cubic GaMo<sub>4</sub>Se<sub>4</sub>S<sub>4</sub> (No. 216) | r²SCAN | lowest optical phonon frequency: 115 cm-1